* cubic FeCoRuGe (space group F-43m): r²SCAN conventional cell volume 200.3 Å³, number of formula units Z 4, volume per atom 12.52 Å³
* tetragonal CrNi$_2$Ir (space group P4$_2$/mmc): r²SCAN unit cell volume (Z = 2) 96.08 Å³, volume per atom 12.01 Å³
* orthorhombic CdIn (space group Cmmm): PET-OMAD-S (machine-learned potential) unit cell volume 280.2 Å³, number of atoms in the cell 12
* rhombohedral MgCd$_2$HgTe$_4$ (space group R3m): PBEsol cell volume V (hexagonal axes) 817.1 Å³, number of formula units Z 3, volume per atom 34.04 Å³
* B2 YAu (space group Pm-3m): PBE unit cell volume (Z = 1) 46.75 Å³
* trigonal GaAlBAs$_3$ (space group P3m1): PBE unit cell volume (6 atoms) 122.0 Å³, volume per atom 20.33 Å³
* trigonal MgCd$_2$HgSe$_4$ (space group P3m1): LDA volume of the unit cell 214.6 Å³, number of formula units Z 1
* La2Pt4CuZn3 (space group P-4m2): r²SCAN unit-cell volume 189.0 Å³, number of atoms in the cell 10
* monoclinic CsRbCu$_2$BrCl$_3$ (space group Cm): HSE06 cell volume V 471.8 Å³, number of formula units Z 2
* monoclinic Cr$_4$Sn$_3$Ge(PO$_4$)$_8$ (space group Cm): r2SCAN+U volume of the conventional unit cell 1156 Å³, number of atoms in the cell 96
* tetragonal Cu$_2$PdCl$_4$ (space group I4/m): r²SCAN unit cell volume 318.2 Å³, number of atoms in the cell 14
* orthorhombic HfZr$_5$AlAs$_2$ (space group Amm2): r²SCAN unit cell volume (18 atoms) 364.2 Å³, volume per atom 20.23 Å³